Computed values

At the r2SCAN+rVV10 level, AgGaS2(103) on CuAlSe2(103), coincidence cell 2 shows an ideal work of separation of 1.67 J/m^2, a min. cross-interface atomic distance of 2.27 angstrom and a dipole-induced energy shift at the interface of 0.49 eV. According to DFT-HSE06, KAgHF6 (P1) has a theoretical lowest direct bandgap of 2.58 eV.